Calculated properties

Q: What does derived from AMSET without the carriers' screening of phonons (r2SCAN's bands fitted to HSE06's, with spin-orbit coupling), and from the phonons' Boltzmann equation (r2SCAN) give for Ca3N2 in No. 167?
A: The dimensionless figure of merit at 600 K, optimized over hole concentration, with the phonon thermal conductivity scaled from 300 K is 0.108.